Within r²SCAN+rVV10, SrCaCuO₂F₂ [Cmcm, #63] is found to have a DOS within ~0.4 eV of E_F of 0.102 states/eV per atom. Within r²SCAN+rVV10, the Zr₅Al₃C (0001) [P6₃/mcm]/CaAgAs (101̄0) [P6̄2m] interface is found to have a minimum interfacial distance of 2.31 Å. Within DFT-r2SCAN, the (101) surface plane of Ag₄TeS₅ [I4/m, #87] (outermost layer a half layer of S, subsurface Ag, S and Ag) is found to have an average surface stress (f_xx + f_yy)/2 (positive in tension) of 0.2 N/m. LaMgCu₁₀ [Pmmm, #47] was studied in DFT-r2SCAN, where its calculated energy gap equals 0.0 eV. Within DFT-PBEsol, HfAuAl [P6₃/mmc, #194] is found to have a DOS within ~0.2 eV of E_F of 0.797 states/eV per atom, a shear modulus (VRH average) of 56.42 GPa, a Young's modulus (Voigt–Reuss–Hill average) of 149.5 GPa, a C11 of 255.2 GPa, a C12 of 97.11 GPa and a C13 of 121.5 GPa. BaSr₂H₃O₃Br₃ [R3, #146] was studied in DFT (LDA), where its cell volume per atom equals 19 Å^3/atom. Within DFT-r2SCAN, Y₃IrPt₂Sn₃ [P6̄2m, #189] is found to have an average Bader volume per Y atom of 15.1 Å^3, an average Bader volume per Ir atom of 24.2 Å^3, an average Bader volume per Pt atom of 28.6 Å^3 and an average Bader volume per Sn atom of 22.2 Å^3. Within DFT-r2SCAN, PrP₃O₉ [C222₁, #20] is found to have a Pr 5d orbital occupancy per atom of 1.1, a barycentre of the filled part of the Pr 5d band referenced to the valence band edge E_v of -3.66 eV, a P 3p orbital occupancy per atom of 1.1, a barycentre of the filled part of the P 3p band referenced to the valence band edge E_v of -5.85 eV, an O 2p orbital occupancy per atom of 5.0 and a barycentre of the filled part of the O 2p band referenced to the valence band edge E_v of -2.96 eV. Holes in Y₂ZnS₄ [Pnma, #62] was studied in HSE06 + spin-orbit coupling, where its Seebeck coefficient α for a doping density of 1e+18/cm³ at 600 K equals 616 μV/K, its Seebeck coefficient α for a doping density of 1e+19/cm³ at 600 K equals 419 μV/K, its Seebeck coefficient α for a doping density of 1e+20/cm³ at 600 K equals 233 μV/K and its Seebeck coefficient α for a doping density of 1e+21/cm³ at 600 K equals 83 μV/K. V₂WCr [Immm, #71] was studied in DFT-r2SCAN, where its single-crystal elastic constant C44 equals 106 GPa, its single-crystal elastic constant C55 equals 49.6 GPa and its single-crystal elastic constant C66 equals 26.2 GPa. Within r²SCAN + spin-orbit coupling, holes in Ge2Sb2Se5 [P-3m1] (remark: The undoped crystal's own electrons and holes change the coefficient by 10 μV/K or more up to 10²⁰ per cm³ at 300 K, up to 10²⁰ at 600 K and up to 10²⁰ at 900 K, and the second set's often at heavier doping and lower temperature too. Those values, of which some even have their sign reversed, hang on the overlap, and on giving electrons and holes the same relaxation time. r2SCAN can close a real gap. HSE06 gives these bands no gap) is found to have a peak relaxation-time-normalized power factor at 300 K of 4.0 ×10¹⁰ W/(m K² s) and a peak relaxation-time-normalized power factor at 600 K of 3.4 ×10¹⁰ W/(m K² s). La3PtBi [Cmcm] was studied in r²SCAN+rVV10, where its calculated fundamental gap including spin–orbit effects equals 0.00 eV. Within vdW-DF3-opt1, Sr₂IrPt [R3m, #160] is found to have a calculated energy gap of 0.0 eV. Mn₂CoSnC [C2/m, #12] was studied in DFT-r2SCAN, where its N(E_F) including spin-orbit coupling equals 0.45 per eV per atom. C₉H₁₀N₂ [P2₁, #4] was studied in r²SCAN+rVV10, where its C 2p orbital occupancy per atom equals 2.8, its barycentre of the filled part of the C 2p band referenced to the valence band edge E_v equals -4.72 eV, its H 1s orbital occupancy per atom equals 0.6, its barycentre of the filled part of the H 1s band referenced to the valence band edge E_v equals -6.55 eV, its N 2p orbital occupancy per atom equals 3.5 and its barycentre of the filled part of the N 2p band referenced to the valence band edge E_v equals -6.12 eV. Within optB88-vdW, In₂AlBAs₄ [Amm2, #38] (P = 4 GPa) is found to have a cell volume per atom of 22 Å^3/atom.